Computed values

Compound & Symmetry & Case & Theory & Result \\
\hline
Ba$_{3}$Dy$_{4}$O$_{9}$ & #155 & - & DFT-r2SCAN & vibrational frequency with the highest IR intensity 239 cm-1; integrated molar absorption coefficient of the strongest IR band 3216 km/mol; summed IR intensity ΣI_IR 12651 km/mol; maximum polar LO phonon wavenumber 672 cm-1 \\
Rb$_{3}$AuCl$_{2}$ & #139 & - & DFT-PBEsol & lowest optical-branch frequency at the BZ center (negative for an imaginary mode) 22.84 cm-1; direction-averaged optical dielectric constant 2.908; n$_{∞}$ (orientational average) 1.705; optical birefringence (extraordinary minus ordinary) -0.060 \\
YNb2N4 & Cmcm & - & DFT-r2SCAN & modulus of rigidity 154 GPa; modulus of elasticity 385 GPa; Poisson's ratio (μ) 0.25; calculated density 6.69 g/cm³; bulk modulus 254 GPa; universal anisotropy index A^U 0.14 \\
ordered Mg$_{0.5}$Zn$_{0.5}$O & #31 & +1.6% biaxial strain parallel to (001), zero out-of-plane strain & DFT-r2SCAN & ΔE vs. the undeformed cell 5.497 meV/atom; mean in-plane stress σ$_{∥}$ (positive = tensile) 4.480 GPa \\